First-principles data

With LDA, we obtain for rhombohedral LiF2H [R-3m, rhombohedral] a volume of the unit cell (hexagonal axes, 12 atoms) of 95.77 Å³ and a volume per atom of 7.981 Å³. Calculations on cubic AgNi4Se8 [F-43m, cubic] with r²SCAN yield a volume of the unit cell (Z = 4) of 1053 Å³. With PBEsol, we obtain for orthorhombic GeTeSe4 [Cmmm, orthorhombic] a volume of the unit cell (Z = 2) of 316.1 Å³ and a volume per atom of 26.34 Å³. With r²SCAN, we obtain for cubic Rh7Th4Ge6 [Im-3m, cubic] a volume of the unit cell of 632.1 Å³, a number of atoms in the cell of 34 and a volume per atom of 18.59 Å³. With r²SCAN, we obtain for Ru3Co2Al5 [P2/m] a volume of the unit cell (Z = 1) of 125.5 Å³. Calculations on TaNb2C3 [I4/mmm] with PBEsol yield a volume of the unit cell of 131.6 Å³ and a number of formula units Z of 2. With r2SCAN+SOC, we obtain for hexagonal BiBaK [P63/mmc, hexagonal] a volume of the unit cell of 245.7 Å³, a number of formula units Z of 2 and a volume per atom of 40.94 Å³. With r2SCAN+D4, we obtain for tetradymite-type Bi2Te2Se a volume of the unit cell (hexagonal axes, Z = 3) of 499.5 Å³ and a volume per atom of 33.30 Å³. Calculations on monoclinic Hg4ZnMgS2Se4 [Cm, monoclinic] with PBEsol yield a volume of the unit cell of 624.2 Å³ and a number of atoms in the cell of 24. With r2SCAN+rVV10, we obtain for tetragonal cadmium diarsenide [I4122, tetragonal] a volume of the unit cell of 298.8 Å³ and a number of formula units Z of 4. Calculations on tetragonal Al3Pt [P4/mmm, tetragonal] with PET-OMat-S (machine-learned potential) yield a volume of the unit cell of 62.25 Å³ and a number of formula units Z of 1. With r²SCAN, we obtain for PdTl5Pb2 [I4/m] a volume of the unit cell of 909.8 Å³ and a number of formula units Z of 4. With GFN1-xTB (tight binding), we obtain for monoclinic GaIn3N4 [Cm, monoclinic] a volume of the unit cell (16 atoms) of 258.0 Å³ and a volume per atom of 16.13 Å³. With LDA, we obtain for monoclinic Cu2NCl [C2, monoclinic] a volume of the unit cell (Z = 2) of 108.0 Å³. Calculations on tetragonal AuCs3I2 [I4/mmm, tetragonal] with PBEsol+D3 yield a volume of the unit cell (12 atoms) of 584.0 Å³ and a volume per atom of 48.67 Å³. With r²SCAN, we obtain for NiB4 [R-3m] a volume of the unit cell (hexagonal axes) of 109.1 Å³, a number of formula units Z of 3 and a volume per atom of 7.275 Å³. Calculations on orthorhombic disodium acetylide [Immm, orthorhombic] with MS1 yield a volume of the unit cell of 140.4 Å³ and a number of formula units Z of 4. With r²SCAN, we obtain for orthorhombic Hf3Sc [Cmcm, orthorhombic] a volume of the unit cell of 362.9 Å³ and a number of formula units Z of 4. With r2SCAN+rVV10, we obtain for monoclinic Tm2HoK3S6 [C2/m, monoclinic] a volume of the unit cell of 594.7 Å³, a number of atoms in the cell of 24 and a volume per atom of 24.78 Å³. Calculations on cubic Ni6Y2B [Fm-3m, cubic] with r²SCAN yield a volume of the unit cell of 469.4 Å³ and a number of atoms in the cell of 36. With SevenNet-l3i5 (machine-learned potential), we obtain for trigonal ZnHgMgSe3 [P3m1, trigonal] a volume of the unit cell of 129.9 Å³ and a number of atoms in the cell of 6. With r2SCAN+U, we obtain for orthorhombic CoKO2 [Ima2, orthorhombic] a volume of the unit cell (16 atoms) of 247.4 Å³ and a volume per atom of 15.46 Å³. With r2SCAN+rVV10, we obtain for Cs3Bi2Cl6F3 [P-3m1] a volume of the unit cell (14 atoms) of 394.5 Å³. With r²SCAN, we obtain for tetragonal Cu2NiO4 [I41/a, tetragonal] a volume of the unit cell (Z = 4) of 266.8 Å³. Calculations on orthorhombic BeZnO2 [Pna21, orthorhombic] with r²SCAN yield a volume of the unit cell of 144.0 Å³ and a number of atoms in the cell of 16. With MS-PBEl, we obtain for ZrCuGaSn [P-1] a volume of the unit cell (4 atoms) of 70.85 Å³ and a volume per atom of 17.71 Å³. With r²SCAN, we obtain for C15 Ni2Ca a volume of the unit cell (24 atoms) of 361.0 Å³ and a volume per atom of 15.04 Å³. Calculations on GaAl3Sb3As [Pmm2] with PBE0-1/3 yield a volume of the unit cell (8 atoms) of 218.6 Å³. Calculations on monoclinic BaSeP2O8 [C2/m, monoclinic] with PBEsol yield a volume of the unit cell of 333.0 Å³ and a number of atoms in the cell of 24. Calculations on triclinic SnC2NH8I3 [P1, triclinic] with optB86b-vdW yield a volume of the unit cell (Z = 1) of 259.6 Å³. Calculations on tetragonal ZrAl [P4/nmm, tetragonal] with r²SCAN yield a volume of the unit cell of 77.81 Å³, a number of formula units Z of 2 and a volume per atom of 19.45 Å³. With r2SCAN+rVV10, we obtain for orthorhombic Bi2CdBa2 [Ibam, orthorhombic] a volume of the unit cell of 786.4 Å³, a number of atoms in the cell of 20 and a volume per atom of 39.32 Å³.